Calculated properties

Within r2SCAN+rVV10 shifted to the HSE06 gap, Br3I4Ta3Te in P3m1 is found to have a long-wavelength index of refraction of 2.75, an optical dielectric constant of 7.54, an index of refraction at 589 nm of 2.91, an optical birefringence (λ → ∞) of 0.323, a double refraction for 589 nm light of 0.262 and an optical absorption edge at 1 μm⁻¹ (direct transitions only) of 1.45 eV.
Within r2SCAN+U shifted to the HSE06 gap, Cl7Nb3O2Ti in C2/c is found to have a long-wavelength index of refraction of 2.29, an optical dielectric constant of 5.26, an index of refraction at 589 nm of 2.45, an optical birefringence (λ → ∞) of 0.085, a double refraction for 589 nm light of 0.169 and an optical absorption edge at 1 μm⁻¹ (direct transitions only) of 1.94 eV.
Within r2SCAN+U shifted to the HSE06 gap, thallium cobalt trichloride in Pbca is found to have a long-wavelength index of refraction of 1.94, an optical dielectric constant of 3.77, an index of refraction at 589 nm of 1.99, an optical birefringence (λ → ∞) of 0.016, a double refraction for 589 nm light of 0.018 and an Abbe number of 28.
AgCd2GaTe4 in I-42m was studied in r2SCAN+rVV10 shifted to the HSE06 gap, where its long-wavelength index of refraction equals 2.83, its optical dielectric constant equals 8.03, its index of refraction at 589 nm equals 3.26, its optical birefringence (λ → ∞) equals 0.015, its double refraction for 589 nm light equals 0.061 and its optical absorption edge at 1 μm⁻¹ (direct transitions only) equals 1.50 eV.
Within r2SCAN+rVV10 shifted to the HSE06 gap, C3H7O5P in P2_1/c is found to have a long-wavelength index of refraction of 1.57, an optical dielectric constant of 2.46, an index of refraction at 589 nm of 1.58, an optical birefringence (λ → ∞) of 0.067, a double refraction for 589 nm light of 0.070 and an Abbe number of 74.
O6P2Pb in P2_1/c was studied in r2SCAN shifted to the HSE06 gap, where its long-wavelength index of refraction equals 1.73, its optical dielectric constant equals 3.01, its index of refraction at 589 nm equals 1.76, its optical birefringence (λ → ∞) equals 0.006, its double refraction for 589 nm light equals 0.006 and its Abbe number equals 47. Experimentally, O6P2Pb (amorphous) has a refractive index of 1.772 (at 546.1 nm).
Ca2O6RuSb in P2_1/c was studied in r2SCAN shifted to the HSE06 gap, where its long-wavelength index of refraction equals 2.25, its optical dielectric constant equals 5.05, its index of refraction at 589 nm equals 2.52, its optical birefringence (λ → ∞) equals 0.028, its double refraction for 589 nm light equals 0.167 and its optical absorption edge at 1 μm⁻¹ (direct transitions only) equals 2.26 eV.
lithium tartrate in P2_1/c was studied in r2SCAN+rVV10 shifted to the HSE06 gap, where its long-wavelength index of refraction equals 1.60, its optical dielectric constant equals 2.55, its index of refraction at 589 nm equals 1.61, its optical birefringence (λ → ∞) equals 0.160, its double refraction for 589 nm light equals 0.168 and its Abbe number equals 62.